First-principles data

HfRu2Ta (space group P4/mmm)
functional: r²SCAN
EFG tensor eigenvalue V_zz for Hf: -0.38 ×10²¹ V/m²
EFG asymmetry parameter η at the Hf site: 0.00
magnitude of the Hf quadrupole coupling constant: 30.9 MHz
Hf NQR frequency ν_NQR (highest line): 6.63 MHz
EFG tensor eigenvalue V_zz for Ta: -0.43 ×10²¹ V/m²
EFG asymmetry parameter η at the Ta site: 0.00